Computed values

compound; space group; theory; result
RbLaSnS4; P2_1/m; r2SCAN+rVV10; "dNN(Sn–S) 2.35 Å; dNN(La–S) 2.93 Å; dNN(Rb–S) 3.25 Å"
Zr2Rh5Sb; Pbam; DFT-r2SCAN; "dNN(Rh–Sb) 2.65 Å; dNN(Zr–Rh) 2.70 Å"
Sr2ZnIn8; P4/mmm; DFT-r2SCAN; "dNN(Zn–In) 2.88 Å; nearest-neighbour In–In distance 3.04 Å; dNN(Sr–In) 3.35 Å"
Eu2VO4; I4/mmm; DFT-r2SCAN; "dNN(V–O) 1.90 Å; dNN(Eu–O) 2.37 Å"
RbLaO2; R-3m; DFT-r2SCAN; "dNN(La–O) 2.47 Å; dNN(Rb–O) 2.99 Å"
Zr4ZnAlN2; P-6m2; DFT-r2SCAN; "dNN(Zr–N) 2.25 Å; dNN(Zr–Zn) 2.93 Å; dNN(Zr–Al) 2.98 Å"
Ca2Pd3PtSb4; P-4m2; DFT-r2SCAN; "dNN(Pd–Sb) 2.58 Å; dNN(Pt–Sb) 2.68 Å; dNN(Ca–Pd) 3.40 Å"
PuReB2; Pnma; DFT-r2SCAN; "nearest-neighbour B–B distance 1.81 Å; dNN(Re–B) 2.28 Å; dNN(Pu–B) 2.65 Å"
Ce2MgGe2; P4/mbm; DFT-r2SCAN; "nearest-neighbour Ge–Ge distance 2.54 Å; dNN(Mg–Ge) 2.99 Å; dNN(Ce–Ge) 3.08 Å"
Rb2LaNpTe4; P2/m; r2SCAN+rVV10; "dNN(Np–Te) 3.19 Å; dNN(La–Te) 3.23 Å; dNN(Rb–Te) 3.63 Å"
Hf3PtN; Cmcm; DFT-r2SCAN; "dNN(Hf–N) 2.27 Å; dNN(Hf–Pt) 2.75 Å"
NbRh6Zn5; Cmmm; DFT-r2SCAN; "dNN(Rh–Zn) 2.59 Å; dNN(Nb–Rh) 2.61 Å"
CaLaAgTe3; P21/m; r2SCAN+rVV10; "dNN(Ag–Te) 2.83 Å; dNN(Ca–Te) 3.12 Å; dNN(La–Te) 3.23 Å"
Li4YPu3S8; R-3m; DFT-r2SCAN; "dNN(Li–S) 2.75 Å; dNN(Y–S) 2.75 Å; dNN(Pu–S) 2.78 Å"
Y2RuAuGa4; Amm2; DFT-r2SCAN; "nearest-neighbour Ga–Ga distance 2.57 Å; dNN(Ru–Ga) 2.60 Å; dNN(Au–Ga) 2.66 Å; dNN(Y–Ru) 2.93 Å; dNN(Y–Au) 2.97 Å"
K2SrZn3F12; R-3m; DFT-r2SCAN; "dNN(Zn–F) 1.87 Å; dNN(Sr–F) 2.56 Å; dNN(K–F) 2.58 Å"
Y6GeAs2Se3; C2/m; DFT-r2SCAN; "dNN(Y–Ge) 2.83 Å; dNN(Y–As) 2.86 Å; dNN(Y–Se) 2.95 Å"
Ce2CmN3; Immm; DFT-r2SCAN; "dNN(Ce–N) 2.52 Å; dNN(Cm–N) 2.54 Å"
Cs2CaTa6Cl18; R-3; DFT-r2SCAN; "dNN(Ta–Cl) 2.46 Å; dNN(Ca–Cl) 2.78 Å; dNN(Cs–Cl) 3.62 Å"
TiMoAl6; P4/mmm; DFT-r2SCAN; "nearest-neighbour Al–Al distance 2.68 Å; dNN(Mo–Al) 2.68 Å; dNN(Ti–Al) 2.68 Å"
HfWB2; Amm2; DFT-r2SCAN; "nearest-neighbour B–B distance 1.86 Å; dNN(W–B) 2.35 Å; dNN(Hf–B) 2.43 Å"
Fr2LiCmI6; Fm-3m; r2SCAN+rVV10; "dNN(Li–I) 2.94 Å; dNN(Cm–I) 3.05 Å; dNN(Fr–I) 4.24 Å"
Y2CuGe4O12; P-1; r2SCAN+U; "dNN(Ge–O) 1.73 Å; dNN(Cu–O) 1.96 Å; dNN(Y–O) 2.25 Å"
Ca2AcSbO6; Pc; DFT-r2SCAN; "dNN(Sb–O) 1.98 Å; dNN(Ca–O) 2.26 Å; dNN(Ac–O) 2.48 Å"